r²SCAN run on YScO2Se (space group P21/m) finished: single-crystal elastic constant C44 = 72.8 GPa, single-crystal elastic constant C55 = 40.2 GPa, single-crystal elastic constant C66 = 18.5 GPa, single-crystal elastic constant C15 = 24.4 GPa, single-crystal elastic constant C25 = 16.3 GPa, single-crystal elastic constant C35 = 0.8 GPa
HSE run on CeMn3Cr4O12 (space group Im-3) finished: calculated electronic band gap = 2.3 eV
r²SCAN run on KAl3(SO4)2(OH)6 (space group R-3m) finished: ΔH_f = -2.0 eV per atom; vs experimental value: formation enthalpy = -5169.7 kJ/mol (298.15 K)
r²SCAN run on Sc4CoAs (space group Pnma) finished: shear elastic modulus = 38 GPa, Young modulus = 100 GPa
r2SCAN with HSE06 band edges run on Zn5Se4S (space group R3m), N substitutional on S (N_S), in the growth environment that most promotes this defect finished: formation energy with the Fermi level at midgap = 1.69 eV
r²SCAN run on SrRhIrGa2 (space group I-4m2) finished: density of states at the Fermi level = 0.20 per eV per atom
r²SCAN run on Sr6Zr3O10S2 (space group P21/c) finished: volume = 17 A^3/atom
r²SCAN run on Y3CoZn (space group P-1) finished: shear elastic modulus = 18.7 GPa, Young modulus = 50.0 GPa, Poisson's ratio ν = 0.34, crystal density = 5.38 g cm⁻³, K = 49.2 GPa, Ranganathan–Ostoja-Starzewski anisotropy index = 2.1
r²SCAN run on Au8Zn2Al3 (space group Cmmm) finished: σ_abs/V for a small spherical nanoparticle in water at λ = 400–700 nm = 15 μm²/μm³, σ_abs/V for a small spherical nanoparticle in water at λ = 700–1350 nm = 1.8 μm²/μm³
r²SCAN run on TiCrMnC (space group P4/nmm) finished: shear elastic modulus = 120 GPa, Young modulus = 268 GPa
r2SCAN+rVV10 with HSE06 band edges run on HgZn3Te4 (space group Pmn21), Al substitutional on Zn (Al_Zn), 2a position (0, 0.83, 0.5), optimal growth conditions for forming this defect finished: formation energy at the VBM for charge state +1 = -0.46 eV, formation energy at the VBM for charge state -1 = 2.43 eV
r²SCAN run on RbTaTeO6 (space group P-31c) finished: calculated E_g^dir (with SOC) = 2.98 eV
r2SCAN+rVV10 run on BaTa4S8 (space group P-1) finished: E_exfol = 25.3 meV/Å^2, energy of exfoliation = 38 meV/atom, N(E_F) of the monolayer = 0.36 per eV per atom, monolayer WF = 5.89 eV, geometric thickness of one layer (without vdW radii) = 10.85 Å
r²SCAN run on Hf6InSn (space group Pm-3) finished: single-crystal elastic constant C11 = 230 GPa, single-crystal elastic constant C12 = 56.1 GPa, single-crystal elastic constant C44 = 40.4 GPa
r²SCAN run on MgZrCu2 (space group Fm-3m) finished: average atomic basin volume of magnesium from Bader analysis = 5.7 Å^3, average atomic basin volume of zirconium from Bader analysis = 15.5 Å^3, average atomic basin volume of copper from Bader analysis = 21.4 Å^3
GGA-PBEsol run on SnSiGe4N8 (space group Pm) finished: G_H = 68.63 GPa, E_Hill = 176.9 GPa, highest zone-center phonon frequency of the computed cell = 925.1 cm-1, formation energy referenced to the Pm phases of SnSi5N8 and SnGe5N8 = 17.51 meV/atom, Poisson's ratio (Voigt–Reuss–Hill average) = 0.289, Vickers hardness H_V from an empirical formula = 10.36 GPa
r²SCAN run on Mg8Al (space group I4/mmm) finished: free-carrier plasma frequency = 6.93 eV, Fermi-surface rms average of v_F = 10.7 ×10⁵ m/s, product of resistivity and mean free path = 11.6 ×10⁻¹⁶ Ω m², lowest free-carrier plasma energy = 6.86 eV, largest principal value of ω_p = 7.07 eV, ρλ along the most favorable axis = 11.2 ×10⁻¹⁶ Ω m²
SG4 run on BaAsF (space group Cmcm) finished: volume = 23 A^3/atom
r²SCAN run on WFe4Pt(110) (space group F-43m), half a layer of Fe termination above WFe2Pt finished: E_vac − E_F = 4.2 eV
r²SCAN run on Sr2PtCu3 (space group Pmm2) finished: real dielectric function ε_1(633 nm) = 0.10, imaginary part of the dielectric function at 633 nm = 12
r²SCAN run on Au2AgSn3In2 (space group C222), constrained to the Au2Ni3AgIn2 lattice finished: calculated electronic band gap = 0.0 eV
r²SCAN run on CaLaGa3O7 (space group Cmm2) finished: ΔE(VB1–VB2) = 0.01 eV
r²SCAN run on BaSrAg10 (space group Pmmm) finished: free-carrier plasma energy without interband screening = 5.30 eV, minimum unscreened plasma energy over polarizations = 4.17 eV, lowest bulk plasmon energy = 3.39 eV, spectral width of the transmission window above the plasmon = 0.01 eV, quasi-static Q_LSPR (−ε_1/ε_2) at 633 nm = 1.7, α_s (opaque sample) = 24 %
r²SCAN run on Tm5Pt3 (space group P63/mcm) finished: imaginary part of the interband dielectric function at 0.5 eV = 66, imaginary part of the interband dielectric function at 0.75 eV = 56, imaginary part of the interband dielectric function at 1 eV = 43, imaginary part of the interband dielectric function at 1.25 eV = 34, imaginary part of the interband dielectric function at 1.5 eV = 25, imaginary part of the interband dielectric function at 2 eV = 19
r²SCAN run on Eu2Zn2P3 (space group C2/m) finished: occupied P 3p band centre relative to E_F = -3.55 eV
r2SCAN+U run on Fe0.75Al0.25F3 (space group R-3c), disordered solid solution finished: enthalpy of mixing = 9.4 meV/atom, alloy interaction parameter = 0.200 eV per shared site, net spin moment m_s = 0.00 Bohr magnetons per atom, crystal density = 3.59 g cm⁻³, relative excess volume V^E/V_Vegard = -0.6 %
r2SCAN+rVV10 run on orthorhombic Nb2B3 (010)/cubic AlP (110) junction finished: minimum interfacial distance = 2.44 Å, interface dipole = -0.99 eV
GGA-PBEsol run on KScTe2 (space group R-3m) (remark: without LO-TO splitting) finished: highest optical phonon frequency at Γ = 237 cm-1
r²SCAN run on YSiI(0001) (space group P-3m1) finished: surface energy γ = 0.0 J/m²
r2SCAN+rVV10 run on Fm-3m CoSi2(110) on Cmcm NaAlF4(010) finished: minimum interfacial distance = 2.64 Å, interface dipole = 1.22 eV
r²SCAN run on Th8HfS17 (space group C2/m) finished: density of states at the Fermi level with spin-orbit coupling = 0.25 per eV per atom
r²SCAN run on KHg2 (space group Imma) finished: L* = 58, redness (a*) = 10, b* (CIELAB color) = -13, CIELAB chroma C* = 16